{"formula": "monoclinic Ta-W-Ru-Ir compound TaWRu4Ir2", "sg": "C2/m", "xc": "rVV10", "cell volume (Z = 2) [Å³]": 241.5}
{"formula": "hexagonal niobium selenide (Nb2Se3)", "sg": "P6322", "xc": "DFT-r2SCAN", "unit cell volume (Z = 4) [Å³]": 422.2}
{"formula": "chalcopyrite CuInS2", "xc": "B3LYP", "volume of the conventional unit cell [Å³]": 362.2, "number of atoms in the cell": 16, "volume per atom [Å³]": 22.64}
{"formula": "W4Rh", "sg": "R-3m", "xc": "MACE-MPA-0 (machine-learned potential)", "unit cell volume (hexagonal axes) [Å³]": 232.5, "number of formula units Z": 3}
{"formula": "cubic Gd-Pt-In compound GdPt4In", "sg": "F-43m", "xc": "CHGNet 0.3.0 (machine-learned potential)", "unit cell volume [Å³]": 452.0, "number of atoms in the cell": 24, "volume per atom [Å³]": 18.83}
{"formula": "Sn8S7Se", "sg": "P2/m", "xc": "CHGNet 0.3.0 (machine-learned potential)", "unit-cell volume [Å³]": 406.4, "number of atoms in the cell": 16}
{"formula": "monoclinic C4H7BrINTe2", "sg": "Cc", "xc": "DFT-HSE06", "volume of the conventional unit cell [Å³]": 1183, "number of formula units Z": 4, "volume per atom [Å³]": 18.48}
{"formula": "trigonal aluminum yttrium oxide (AlYO3)", "sg": "P3m1", "xc": "DFT-PBE", "unit-cell volume (5 atoms) [Å³]": 63.14, "volume per atom [Å³]": 12.63}
{"formula": "BaAuGe3", "sg": "I4mm", "xc": "MACE-MPA-0 (machine-learned potential)", "volume of the conventional unit cell (Z = 2) [Å³]": 237.2}
{"formula": "orthorhombic zirconium tantalum silicide (ZrTa2Si6)", "sg": "C222", "xc": "DFT-r2SCAN", "unit cell volume (18 atoms) [Å³]": 270.9, "volume per atom [Å³]": 15.05}
{"formula": "B2 TiAl", "sg": "Pm-3m", "xc": "PBEsol+U", "unit cell volume (Z = 1) [Å³]": 31.44}
{"formula": "chalcopyrite-type ZnSnSb2", "xc": "HSEsol+SOC", "cell volume V (16 atoms) [Å³]": 490.5}
{"formula": "trigonal LiNbO3", "xc": "DFT-PBEsol", "unit cell volume (hexagonal axes) [Å³]": 314.5, "number of formula units Z": 6, "volume per atom [Å³]": 10.48}
{"formula": "hexagonal zirconium niobium nitride (ZrNbN2)", "sg": "P-6m2", "xc": "DFT-PBEsol", "conventional cell volume (Z = 1) [Å³]": 44.20}
{"formula": "trigonal rubidium zinc molybdenum oxide (Rb2Zn3Mo6O16)", "sg": "P-3m1", "xc": "DFT-r2SCAN", "cell volume (Z = 1) [Å³]": 352.4}
{"formula": "orthorhombic La-Ru-Au compound La4RuAu", "sg": "Cmmm", "xc": "PET-OMat-S (machine-learned potential)", "cell volume [Å³]": 428.0, "number of formula units Z": 2}
{"formula": "trigonal RbNiIO6", "sg": "P312", "xc": "r2SCAN+rVV10", "volume of the unit cell (Z = 1) [Å³]": 134.9}
{"formula": "monoclinic SiO2", "sg": "Cc", "xc": "DFT-PBEsol", "cell volume V (24 atoms) [Å³]": 371.9}
{"formula": "orthorhombic V-Cu compound V3Cu2", "sg": "Fmmm", "xc": "DFT-r2SCAN", "conventional cell volume (Z = 4) [Å³]": 250.8, "volume per atom [Å³]": 12.54}
{"formula": "AlB2-type ScB2", "xc": "rVV10", "cell volume V (3 atoms) [Å³]": 30.22, "volume per atom [Å³]": 10.07}
{"formula": "Al2PAs", "sg": "P3m1", "xc": "PET-OMat-S (machine-learned potential)", "unit cell volume (8 atoms) [Å³]": 177.3}
{"formula": "orthorhombic silver tantalum niobium antimonide (AgTaNbSb3)", "sg": "I212121", "xc": "DFT-r2SCAN", "cell volume V [Å³]": 502.2, "number of formula units Z": 4}
{"formula": "Ag2CaGe", "sg": "Fm-3m", "xc": "vdW-DF-C09", "cell volume V (Z = 4) [Å³]": 310.3}
{"formula": "monoclinic W3Se4STe", "sg": "Cm", "xc": "optPBE-vdW", "conventional cell volume [Å³]": 399.9, "number of formula units Z": 2}
{"formula": "CaZrO3", "sg": "R-3c", "xc": "DFT-r2SCAN", "unit-cell volume (hexagonal axes) [Å³]": 394.8, "number of atoms in the cell": 30, "volume per atom [Å³]": 13.16}
{"formula": "Mg3HgS4", "sg": "P-43m", "xc": "DFT-r2SCAN", "cell volume [Å³]": 187.1, "number of formula units Z": 1, "volume per atom [Å³]": 23.38}
{"formula": "K2MnP2S6", "sg": "P21/c", "xc": "r2SCAN+rVV10", "unit cell volume (Z = 2) [Å³]": 530.2}
{"formula": "trigonal Co-Cu-Sn-Bi compound CoCuSnBi", "sg": "P3m1", "xc": "r2SCAN+rVV10", "volume of the unit cell (4 atoms) [Å³]": 73.61, "volume per atom [Å³]": 18.40}
{"formula": "monoclinic zinc yttrium selenide (ZnY4Se7)", "sg": "Cm", "xc": "DFT (LDA)", "unit-cell volume [Å³]": 557.3, "number of formula units Z": 2}
{"formula": "hexagonal Sc-Rh-Bi compound ScRhBi", "sg": "P-62c", "xc": "DFT-r2SCAN", "volume of the conventional unit cell [Å³]": 363.6, "number of formula units Z": 6}
{"formula": "Hf2Al", "sg": "I4/mcm", "xc": "DFT-r2SCAN", "cell volume V [Å³]": 242.8, "number of atoms in the cell": 12}
{"formula": "orthorhombic Mg-Al-In compound MgAlIn2", "sg": "F222", "xc": "HSE12", "unit-cell volume (Z = 4) [Å³]": 355.3}